YF3 [P-3c1]; r²SCAN; per cent change in a-axis length for a unit-cell volume change of 1 per cent 0.35; percent expansion of the c axis for 1% volume expansion 0.30
Cs2BaMg2S4 [C2/m]; PET-OMAD-S (machine-learned potential); lowest ω_opt(Γ) (< 0 if imaginary) 37.51 cm-1
NaMnMoF6 [P-31c]; HSE; largest unsigned sphere-projected magnetic moment among manganese sites 4.29 μ_B; largest unsigned sphere-projected magnetic moment among molybdenum sites 1.77 μ_B
MgGaF5 [C222_1], Ga-site Si; r2SCAN with HSE06 band edges (remark: further charges may be stable); spectral width of the emission at T = 300 K (h⁺ capture, initial q = 0) 0.95 eV